Computed values

We ran DFT (r2SCAN) on Ga2 Sn2 Zr5 (space group Cmce) and found that its hull distance is 92 meV atom⁻¹, its cohesive energy per atom is 5.13 eV per atom, its DOS at EF is 0.69 per eV per atom, its bare Sommerfeld coefficient is 14.67 mJ/(mol K²), its mass per unit volume is 7.07 g/cm³ and its formation energy with SOC is -0.615 eV per atom. When Cu1 Ni1 Rh1 Zr1 (space group Pmmm) is calculated with DFT (r2SCAN), the hull distance is 19 meV atom⁻¹, the cohesive energy per atom is 5.42 eV per atom, the DOS at EF is 0.22 per eV per atom, the bare Sommerfeld coefficient is 2.12 mJ/(mol K²) and the mass per unit volume is 9.37 g/cm³. When Au3 Hf1 Te4 (space group P-43m) is calculated with r²SCAN+rVV10, the hull distance is 63 meV atom⁻¹, the cohesive energy per atom is 3.86 eV per atom, the DOS at EF is 0.44 per eV per atom, the bare Sommerfeld coefficient is 8.24 mJ/(mol K²), the mass per unit volume is 9.13 g/cm³ and the formation energy with SOC is -0.349 eV per atom. We ran DFT (r2SCAN) on As2 Ba1 Ir1 Rh1 (space group I-4m2) and found that its hull distance is 0.0 meV atom⁻¹, its cohesive energy per atom is 4.92 eV per atom, its DOS at EF is 0.53 per eV per atom, its bare Sommerfeld coefficient is 6.20 mJ/(mol K²), its mass per unit volume is 9.02 g/cm³ and its formation energy with SOC is -0.846 eV per atom. We ran DFT (r2SCAN) on Am1 O7 Rb2 Ta2 (space group I4/mmm) and found that its hull distance is 0.0 meV atom⁻¹, its cohesive energy per atom is 6.21 eV per atom, its DOS at EF is 0.22 per eV per atom, its bare Sommerfeld coefficient is 6.1 mJ/(mol K²), its mass per unit volume is 8.16 g/cm³ and its formation energy with SOC is -2.902 eV per atom. When B4 Nb2 V1 (space group Immm) is calculated with DFT (r2SCAN), the hull distance is 73 meV atom⁻¹, the cohesive energy per atom is 6.82 eV per atom, the DOS at EF is 0.37 per eV per atom, the bare Sommerfeld coefficient is 6.09 mJ/(mol K²) and the mass per unit volume is 6.71 g/cm³. We ran DFT (r2SCAN) on Au1 Bi1 Cu4 (space group F-43m) and found that its hull distance is 151 meV atom⁻¹, its cohesive energy per atom is 3.42 eV per atom, its DOS at EF is 0.24 per eV per atom, its bare Sommerfeld coefficient is 3.36 mJ/(mol K²), its mass per unit volume is 12.18 g/cm³ and its formation energy with SOC is 0.156 eV per atom. We ran r²SCAN+DMFT at 600 K with a fixed double counting on TiCuGe (space group Pnma) and found that its smaller of the magnetic-ion shares of the valence and conduction band edge states in DMFT, taken as 0 when no gap exists or a wide band sets it is 0.00 % and its electronic heat capacity coefficient by DMFT is 5.01 mJ/(mol K²). When K2 S2 Zn1 (space group Ibam) is calculated with r²SCAN, harmonic, the high-to-low edge ratio of the lowest-lying vibrational band gap at the r2SCAN level (1 if no gap opens) is 1.2, the zero-point energy EZP from r2SCAN phonons is 28.8 meV atom⁻¹ and the r2SCAN phonon entropy Sph(298 K) is 180.0 J/(mol K). When Br6 Mo1 Tl1 (space group Fm-3m) is calculated with PBEsol+DMFT, the Sommerfeld coefficient γ is 83.52 mJ/(mol K²). We ran DFT (r2SCAN) on Al3 Mg2 Pd1 (space group R-3m) and found that its hull distance is 36 meV atom⁻¹, its cohesive energy per atom is 3.42 eV per atom, its DOS at EF is 0.34 per eV per atom, its bare Sommerfeld coefficient is 4.86 mJ/(mol K²) and its mass per unit volume is 3.81 g/cm³. When CdInAsS (space group R3m) is calculated with PET-OMAD-S (machine-learned potential), the softest optical mode frequency at q = 0 (negative if unstable) is 38.61 cm^-1, the orientation-averaged linear thermal expansion coefficient αL(300 K) is 4.977 ×10⁻⁶ K⁻¹, the thermodynamic Grüneisen parameter γth at 300 K is 0.563, the constant-pressure heat capacity at 300 K is 94.40 J/(mol K) and the S at 298.15 K is 151.76 J/(mol K). When gold monofluoride (AuF) (space group Pnma) is calculated with r²SCAN+rVV10, the vib. entropy (50 K) is 9.2 J/(mol K), the vib. entropy (100 K) is 23.8 J/(mol K), the vib. entropy (200 K) is 47.6 J/(mol K), the vib. entropy (298 K) is 64.8 J/(mol K), the vib. entropy (600 K) is 97.6 J/(mol K) and the vib. entropy (1000 K) is 122.8 J/(mol K). When PtAu5 (space group Cmmm) is calculated with DFT (r2SCAN), the hull distance is 13 meV atom⁻¹, the cohesive energy per atom is 3.79 eV per atom, the DOS at EF is 0.29 per eV per atom, the bare Sommerfeld coefficient is 4.02 mJ/(mol K²), the mass per unit volume is 19.09 g/cm³ and the formation energy with SOC is 0.012 eV per atom. When Ac1 Li1 N4 Pu2 (space group Cmcm) is calculated with DFT (r2SCAN), the hull distance is 0.0 meV atom⁻¹, the cohesive energy per atom is 5.22 eV per atom, the DOS at EF is 0.20 per eV per atom, the bare Sommerfeld coefficient is 3.84 mJ/(mol K²), the mass per unit volume is 10.96 g/cm³ and the formation energy with SOC is -1.412 eV per atom. When Ca1 Cd1 Ge1 (space group P-62m) is calculated with DFT (r2SCAN), the vib. entropy (50 K) is 14.4 J/(mol K), the vib. entropy (100 K) is 43.8 J/(mol K), the vib. entropy (200 K) is 87.3 J/(mol K), the vib. entropy (298 K) is 115.5 J/(mol K), the vib. entropy (600 K) is 166.8 J/(mol K) and the vib. entropy (1000 K) is 204.9 J/(mol K).